First-principles data

[HSE06] In0.25Ga0.75N/GaN(0001) heterojunction with an interfacial As_N defect, 2.85×10¹⁴ per cm²: interface segregation energy with respect to a bulk-like site in GaN = -0.46 eV, interface segregation energy with respect to a bulk-like site in In0.25Ga0.75N = -0.14 eV, ΔE for solute transfer (bulk GaN → bulk In0.25Ga0.75N) = -0.33 eV, change in the band offsets of In0.25Ga0.75N relative to GaN = -0.14 eV
[HSE06] Cd in place of Ga or In at the interface of In0.5Ga0.5As on InP(001), 1.43×10¹⁴ per cm²: interface segregation energy with respect to a bulk-like site in InP = -0.25 eV, interface segregation energy with respect to a bulk-like site in In0.5Ga0.5As = 0.07 eV, ΔE for solute transfer (bulk InP → bulk In0.5Ga0.5As) = -0.32 eV